DFT results

compound & symmetry & functional & computed smallest direct band-gap energy Eg,dir [eV] & computed Eg^SOC [eV] & computed smallest same-k valence-to-conduction gap with SOC [eV] \\
\hline
tetragonal Rb4TlCl5 & I4/m & HSE06 & 5.10 & 4.62 & 4.62 \\